Simulation summary

crystal & space group & method & mean clamped-ion dielectric constant & isotropically averaged refractive index n(λ → ∞) & optical birefringence (extraordinary minus ordinary) \\
\hline
KAg2BiCl6 & R-3 & DFT-PBEsol & 3.376 & 1.837 & -0.319 \\